Computed values

Calculations on AlBa2Ge3 [Pmm2, no. 25] with r2SCAN yield a mean Bader atomic volume of barium of 29.0 Å3, a mean Bader atomic volume of aluminum of 17.4 Å3 and a mean Bader atomic volume of germanium of 31.2 Å3.

With r2SCAN+rVV10, we obtain for C14H15F6IrO [P-1] a mean Bader atomic volume of iridium of 21.6 Å3, a mean Bader atomic volume of hydrogen of 6.6 Å3, a mean Bader atomic volume of carbon of 8.6 Å3, a mean Bader atomic volume of oxygen of 19.8 Å3 and a mean Bader atomic volume of fluorine of 14.9 Å3.